Calculated properties

tetragonal Zn₄CsAsP₂ (space group No. 123); DFT (r2SCAN); net magnetic moment: 0.00 μB/atom
rhombohedral Ni₅Co₇Lu₆ (space group No. 166); DFT (r2SCAN) (remark: the magnetic order is undecided); net magnetic moment: 0.51 μB/atom
KZnAs (space group P-6m2); r2SCAN+rVV10; net magnetic moment: 0.00 μB/atom
Rb3Pt2Sc3S10 (space group Cm); DFT (r2SCAN); net magnetic moment: 0.00 μB/atom
triclinic MnZnNa₃O₅ (space group No. 1); DFT (PBEsol); net magnetic moment: 0.00 μB/atom
triclinic FeMo₂O₁₂S₂ (space group No. 2); DFT (r2SCAN); net magnetic moment: 0.12 μB/atom
VBr3 (space group P-31m); r2SCAN+rVV10; net magnetic moment: 0.00 μB/atom
orthorhombic In₂RhLa (space group No. 63); DFT (PBE); net magnetic moment: 0.00 μB/atom
cubic IrFe (space group No. 221); DFT (r2SCAN); net magnetic moment: 0.00 μB/atom
CrSCl (space group Pmmn); r2SCAN+rVV10 (remark: the magnetic order is undecided); net magnetic moment: 1.00 μB/atom
tetragonal AlLiSi₂N₄ (space group No. 82); DFT (r2SCAN); net magnetic moment: 0.00 μB/atom
Sc2PH2 (space group P-3m1); DFT (r2SCAN); net magnetic moment: 0.00 μB/atom
CuCo(SeO3)2 (space group P21/c); r2SCAN+U (remark: the magnetic order is undecided); net magnetic moment: 0.40 μB/atom
orthorhombic Ni₃Rb₂S₄ (space group No. 69); r2SCAN+rVV10; net magnetic moment: 0.00 μB/atom
orthorhombic Zn₃Rb₂S₄ (space group No. 72); DFT (r2SCAN); net magnetic moment: 0.00 μB/atom
cubic Ti₃LiN (space group No. 221); DFT (PBE); net magnetic moment: 0.00 μB/atom